r²SCAN predicts that In_Ge at the GeO₂/Ge(001) heterointerface (1.55 x 10^14 cm^-2) (remark: a nearly equal site gives another shift; energies inside the insulator are largely the cost of charging the slab; a lone dopant may differ; an idealized interface; this method failed its lab check) has an energy relative to the main interface site (in place of Ge, in the interior of GeO2) of 2.11 eV.

r²SCAN predicts that the chlorine interstitial at the interface between In₀.₂₅Ga₀.₇₅N and the GaN(0001) substrate (2.85 x 10^14 cm^-2) has an energy relative to the main interface site (as an interstitial, in the interior of GaN) of 1.20 eV, an energy relative to the main interface site (as an interstitial, in the interface) of 0.00 eV and an energy relative to the main interface site (as an interstitial, in the interior of In0.25Ga0.75N) of 0.28 eV.

HSE predicts that phosphorus replacing silicon at the interface between TaSi₂(101̄0) and Si(001) (1.12 x 10^14 cm^-2) (remark: the contact is strongly strained; an idealized interface; the same calculation in r2SCAN failed its lab check) has an energy relative to the main interface site (in place of Si, in the interior of Si) of 1.06 eV, an energy relative to the main interface site (in place of Si, in the third atomic layer of Si) of 0.53 eV, an energy relative to the main interface site (in place of Si, in the first atomic layer of TaSi2) of 0.00 eV and an energy relative to the main interface site (in place of Si, in the interior of TaSi2) of 0.53 eV.

r²SCAN predicts that B incorporated on Ga or In sites at the In₀.₅Ga₀.₅P/GaAs(001) heterojunction interface (1.56 x 10^14 cm^-2) has an energy relative to the main interface site (in place of Ga, in the interior of GaAs) of 0.09 eV, an energy relative to the main interface site (in place of Ga, in the eighth atomic layer of GaAs) of 0.08 eV, an energy relative to the main interface site (in place of Ga, in the fourth atomic layer of GaAs) of 0.01 eV, an energy relative to the main interface site (in place of Ga, in the second atomic layer of GaAs) of 0.04 eV, an energy relative to the main interface site (in place of In, in the first atomic layer of In0.5Ga0.5P) of 0.14 eV and an energy relative to the main interface site (in place of Ga, in the first atomic layer of In0.5Ga0.5P) of 0.00 eV.

HSE gives indium replacing silicon at the interface between Ti₅Si₃(101̄1) and Si(001) (1.69 x 10^14 cm^-2) (remark: another sort of site lies lower; the contact is strongly strained; an idealized interface; the same calculation in r2SCAN failed its lab check) an energy relative to the main interface site (in place of Si, in the interior of Si) of 1.54 eV, an energy relative to the main interface site (in place of Si, in the third atomic layer of Si) of 0.00 eV and an energy relative to the main interface site (in place of Si, in the interior of Ti5Si3) of 2.56 eV.

r²SCAN predicts that B_Si at the graded SiO₂/Si(111) interface (1.95 x 10^14 cm^-2) (remark: a nearly equal site gives another shift; energies inside the insulator are largely the cost of charging the slab; an idealized interface; this method failed its lab check) has an energy relative to the main interface site (in place of Si, in the interior of Si) of 0.12 eV, an energy relative to the main interface site (in place of Si, in the sixth atomic layer of Si) of 0.09 eV, an energy relative to the main interface site (in place of Si, in the third atomic layer of Si) of 0.00 eV, an energy relative to the main interface site (in place of Si, in the first atomic layer of Si) of 0.53 eV, an energy relative to the main interface site (in place of Si, in the second atomic layer of Si) of 0.10 eV and an energy relative to the main interface site (in place of Si, in the interior of SiO2) of 2.64 eV.

HSE predicts that La in place of Ge or Si at the interface of SiO2 on Si0.5Ge0.5(001) (1.62×10¹⁴ per cm²) (remark: energies inside the insulator are largely the cost of charging the slab; a lone dopant may differ; an idealized interface; this method failed its lab check) has an energy relative to the main interface site (in place of Si, in the interior of Si0.5Ge0.5) of 2.61 eV and an energy relative to the main interface site (in place of Si, in the first atomic layer of Si0.5Ge0.5) of 0.00 eV.

r²SCAN predicts that Sb in place of Ge at the interface of GeO2 on Ge(001) (1.55×10¹⁴ per cm²) (remark: energies inside the oxide are probably several eV too high; an idealized interface; this method failed its lab check) has an energy relative to the main interface site (in place of O, in the interior of GeO2) of 0.53 eV.

r²SCAN gives C substituting for As at the Pt(001)/GaAs(001) interface (1.56 x 10^14 cm^-2) (remark: an idealized interface; this method failed its lab check on Si and Ge) an energy relative to the main interface site (in place of As, in the interior of GaAs) of 0.71 eV, an energy relative to the main interface site (in place of As, in the eighth atomic layer of GaAs) of 0.62 eV, an energy relative to the main interface site (in place of As, in the fourth atomic layer of GaAs) of 0.40 eV and an energy relative to the main interface site (in place of As, in the second atomic layer of GaAs) of 0.00 eV.

HSE gives As_Si at the Ti₃SiC₂(0001)/4H-SiC(0001) interface (3.05 x 10^14 cm^-2) (remark: a lone dopant may differ; an idealized interface; the same calculation in r2SCAN failed its lab check on Si and Ge) an energy relative to the main interface site (in place of Si, in the interior of 4H-SiC) of 1.90 eV, an energy relative to the main interface site (in place of Si, in the third atomic layer of 4H-SiC) of 1.26 eV, an energy relative to the main interface site (in place of Si, in the first atomic layer of 4H-SiC) of 0.00 eV and an energy relative to the main interface site (in place of Si, in the interior of Ti3SiC2) of -2.05 eV.

r²SCAN gives CoSi₂(001)/Si(001) interface, sevenfold-coordinated structure, with Er substituted for Co (1.69 x 10^14 cm^-2) (remark: another sort of site lies lower; the contact is strongly strained; a lone dopant may differ; an idealized interface; this method failed its lab check) an energy relative to the main interface site (as an interstitial, in the interior of Si) of 4.73 eV, an energy relative to the main interface site (as an interstitial, in the interface) of -0.23 eV, an energy relative to the main interface site (in place of Co, in the interface) of 0.00 eV, an energy relative to the main interface site (in place of Co, in the first atomic layer of CoSi2) of 1.69 eV, an energy relative to the main interface site (in place of Co, in the interior of CoSi2) of 4.29 eV and an energy relative to the main interface site (in place of Si, in the interior of CoSi2) of 3.68 eV.